DFT results

crystal, symmetry, theory, result
HfVP, Pnma, r2SCAN, Hf RMS displacement per axis at 0 K 0.027 Å; V RMS displacement per axis at 0 K 0.037 Å; P RMS displacement per axis at 0 K 0.042 Å
Cs2PtO2, I4/mmm, r2SCAN+rVV10, Cs RMS displacement per axis at 0 K 0.047 Å; Pt RMS displacement per axis at 0 K 0.039 Å; O RMS displacement per axis at 0 K 0.075 Å
Ti5GaSb2, I4/mcm, r2SCAN, Ti RMS displacement per axis at 0 K 0.043 Å; Ga RMS displacement per axis at 0 K 0.039 Å; Sb RMS displacement per axis at 0 K 0.034 Å
CdCl2-type CdBr2, R-3m, r2SCAN+rVV10, Cd RMS displacement per axis at 0 K 0.047 Å; Br RMS displacement per axis at 0 K 0.050 Å
Ca2Bi2O2S3, C2/m, r2SCAN, Ca RMS displacement per axis at 0 K 0.051 Å; Bi RMS displacement per axis at 0 K 0.034 Å; O RMS displacement per axis at 0 K 0.059 Å; S RMS displacement per axis at 0 K 0.060 Å
CsTiF4, P4/nmm, r2SCAN+U, Cs RMS displacement per axis at 0 K 0.049 Å; Ti RMS displacement per axis at 0 K 0.042 Å; F RMS displacement per axis at 0 K 0.073 Å
CaLaAgTe3, P21/m, r2SCAN+rVV10, Ag RMS displacement per axis at 0 K 0.048 Å; Ca RMS displacement per axis at 0 K 0.054 Å; La RMS displacement per axis at 0 K 0.039 Å; Te RMS displacement per axis at 0 K 0.040 Å
SrTi2O5, Cmcm, r2SCAN, Sr RMS displacement per axis at 0 K 0.044 Å; Ti RMS displacement per axis at 0 K 0.042 Å; O RMS displacement per axis at 0 K 0.057 Å
BaAg, Pnma, r2SCAN, Ba RMS displacement per axis at 0 K 0.046 Å; Ag RMS displacement per axis at 0 K 0.051 Å
Sr2In2O5, C2/m, r2SCAN, Sr RMS displacement per axis at 0 K 0.039 Å; In RMS displacement per axis at 0 K 0.033 Å; O RMS displacement per axis at 0 K 0.058 Å
Bi2MgO4, C2/m, r2SCAN, Bi RMS displacement per axis at 0 K 0.032 Å; Mg RMS displacement per axis at 0 K 0.054 Å; O RMS displacement per axis at 0 K 0.058 Å
BiSbTe2S, R3m, r2SCAN+rVV10, Bi RMS displacement per axis at 0 K 0.038 Å; Sb RMS displacement per axis at 0 K 0.045 Å; Te RMS displacement per axis at 0 K 0.041 Å; S RMS displacement per axis at 0 K 0.060 Å